r²SCAN run on B2 LaMg (space group Pm-3m) finished: specific surface energy of the easiest face in its most favourable termination = 0.84 J/m2, Φ (lowest-energy face, lowest-energy termination) = 3.27 eV
r2SCAN+rVV10 run on Mn4AlGeC2 (space group P-6m2) finished: specific surface energy of the easiest face in its most favourable termination = 1.40 J/m2, Φ (lowest-energy face, lowest-energy termination) = 5.09 eV
r²SCAN run on K3Cu2Au11 (space group P21/m) finished: specific surface energy of the easiest face in its most favourable termination = 0.26 J/m2, Φ (lowest-energy face, lowest-energy termination) = 1.35 eV